Na4Tl3InO8 in R-3m by r2SCAN → electrons per atom (filled shells, Tl 6s) 0.8, band centre from the valence band top (filled shells, Tl 6s) -4.94 eV, electrons per atom (filled shells, Tl 6p) 0.8, band centre from the valence band top (filled shells, Tl 6p) -2.50 eV, electrons per atom (filled shells, In 5s) 0.6, band centre from the valence band top (filled shells, In 5s) -4.13 eV
ZrRh2Ir in P4/mmm by r2SCAN → electrons per atom (filled shells, Zr 4d) 3.0, band centre from the Fermi level (filled shells, Zr 4d) -2.98 eV, electrons per atom (filled shells, Rh 4d) 8.2, band centre from the Fermi level (filled shells, Rh 4d) -2.68 eV, electrons per atom (filled shells, Ir 5d) 7.9, band centre from the Fermi level (filled shells, Ir 5d) -2.85 eV